{"compound": "C12H11N3O5", "space_group": "P21", "method": "HSE06", "calculated direct band gap [eV]": 3.22, "calculated fundamental gap including spin–orbit effects [eV]": 3.09}